Formula, Symmetry, Case, Method, Result
hexagonal AgBiSSe, "P63mc, #186", -, r²SCAN+rVV10, electron mass (in the ab plane) 0.13 m_e; electron mass (along c) 17 m_e
SbSeF, P3m1, -, r²SCAN+rVV10, nearest neighbours (Sb–F) 2.41 Å; nearest neighbours (Sb–Se) 2.76 Å
cubic BPbSc3, "Pm-3m, #221", -, r2SCAN, "electrons per atom (filled shells, Sc 3d) 1.7; band centre from the Fermi level (filled shells, Sc 3d) -1.64 eV; electrons per atom (filled shells, Pb 6s) 1.6; band centre from the Fermi level (filled shells, Pb 6s) -8.83 eV; electrons per atom (filled shells, Pb 6p) 3.4; band centre from the Fermi level (filled shells, Pb 6p) -2.10 eV"
SrMg2Bi2 (0001) [P-3m1]/GaAs (111)B [F-43m], -, -, r²SCAN+rVV10, work of separation 1.26 J/m²; shortest distance across 2.59 Å; interface dipole -1.69 eV
YBO3 (100) [Cmcm] covered by TiO2 (110) [P42/mnm], -, -, r²SCAN+rVV10 with HSE06 band edges, valence offset (film less substrate) 0.25 eV; conduction offset (film less substrate) -3.49 eV
rhombohedral Ba2LiNi, "R3m, #160", -, PBEsol+DMFT, largest lasting moment of a d shell in the paramagnet 0.050 μB; largest instantaneous moment of a d shell 0.845 μB; mass enhancement of the quasiparticles 1.065
orthorhombic Cr5Pt3, "Cmmm, #65", -, r2SCAN, volume 14.3 Å³ per atom
MgZrN2, Pnma, at 300 K, r2SCAN, median free path (heat carriers) 140 nm; median speed (heat carriers) 4.1 km/s; median lifetime (heat carriers) 25 ps
Ca3AsN, Pnma, "neutral N vacancy, N-rich", r2SCAN, unrelaxed formation energy 4.18 eV
triclinic BNaO8Si3, "P-1, #2", -, r2SCAN, quadrupole coupling size (B) 0.264 MHz; highest NQR line (B) 0.136 MHz
3R-CuLaO2, -, +3% axial strain in the [11-20] direction, r2SCAN, "energy relative to the unstrained cell 5.838 meV/atom; uniaxial stress, positive in tension 3.433 GPa"
rhombohedral F6GeMg, "R-3, #148", temperature: 600 K, r2SCAN, lattice thermal conductivity (a) 3.4 W/(m K); lattice thermal conductivity (b) 3.4 W/(m K); lattice thermal conductivity (c) 4.4 W/(m K)